{"formula": "Gd2CaO4", "sg": "Cmcm", "xc": "r²SCAN", "dE_g/dP [meV/GPa]": -24.1, "calculated band-gap deformation potential dE_g/d ln V [eV]": 2.92, "calculated volume deformation potential of the minimum direct band gap [eV]": 3.38, "logarithmic derivative of the magnetic moment with respect to volume": 0.02, "bulk modulus of elasticity [GPa]": 122}
{"formula": "Ca2TaMoO6", "sg": "C2/m", "xc": "r2SCAN+U", "dE_g/dP [meV/GPa]": -13.9, "calculated band-gap deformation potential dE_g/d ln V [eV]": 2.44, "logarithmic derivative of the magnetic moment with respect to volume": 0.18, "bulk modulus of elasticity [GPa]": 176}
{"formula": "Ruddlesden–Popper Nb2SrLi2O7", "sg": "I4/mmm", "xc": "r²SCAN", "dE_g/dP [meV/GPa]": 12.0, "calculated band-gap deformation potential dE_g/d ln V [eV]": -1.10, "calculated volume deformation potential of the minimum direct band gap [eV]": 0.39, "bulk modulus of elasticity [GPa]": 92.0}
{"formula": "Bi3TaO7", "sg": "C2221", "xc": "r²SCAN", "dE_g/dP [meV/GPa]": -9.8, "calculated band-gap deformation potential dE_g/d ln V [eV]": 1.18, "calculated volume deformation potential of the minimum direct band gap [eV]": -0.07, "bulk modulus of elasticity [GPa]": 120}